When Cs₂GaVF₆ [R3̄m] is calculated with r2SCAN+U, the formation energy is -2.87 eV per atom.
When PrH2 [Fm-3m] is calculated with revPBE+D3, the formation energy is -0.64 eV per atom. In the lab, it shows a formation enthalpy of -47.4 kcal/mol (298 K).
When Sc₃GeTe₂ [C2/c] is calculated with r2SCAN meta-GGA, the formation energy is -1.25 eV per atom.
When SrMnGeO₅ [Cmce] is calculated with r2SCAN+U, the formation energy is -2.33 eV per atom.
We ran SOGGA on Cs₂Sc₂Bi₂S [I4/mmm] (remark: doubtful: it includes the strain energy of another functional's geometry) and found that its formation energy is -0.97 eV per atom.
When LaHfZrIr2 [I-4m2] is calculated with r2SCAN meta-GGA, the formation energy is -0.88 eV per atom.
We ran r2SCAN meta-GGA on KTcF₆ [Fm3̄m] and found that its formation energy is -2.58 eV per atom.
We ran MACE-MPA-0 (machine-learned potential) on weberite-type La₃NbO₇ [Pnma] and found that its formation energy is -3.46 eV per atom.